DFT results

SnCuOS [P4/nmm] by r2SCAN+rVV10 → cell volume 157.8 Å³, number of formula units Z 2, volume per atom 19.73 Å³
LiAlSiO4·H2O [Pna21] by r2SCAN meta-GGA → cell volume 421.6 Å³, number of formula units Z 4
K₃GeTe₃ [C2/c] by r2SCAN+rVV10 → cell volume 2055 Å³, number of formula units Z 8
Hf6N2O [P-31m] by TM → cell volume 135.7 Å³, number of atoms in the cell 9, volume per atom 15.08 Å³
Al₃NiY₃Ge₂ [P-62m] by DFT-LDA → cell volume 164.5 Å³, number of atoms in the cell 9
InSn2IBr4 [I4/mcm] by r2SCAN+rVV10 → cell volume (Z = 4) 1046 Å³
In₄P₃As [Amm2] by PET-OMat-S (machine-learned potential) → cell volume 435.6 Å³, number of formula units Z 2
lithium gadolinium fluoride [I4₁/a] by r2SCAN meta-GGA → cell volume (Z = 4) 297.1 Å³